Computed values

Compound, Symmetry, Functional, Mean-field ordering temperature excluding 4f moments [K], Paramagnetic Curie temperature θp with 4f moments omitted [K]
BaDy₂NiO₅, "Immm, orthorhombic", r2SCAN meta-GGA, 273, -258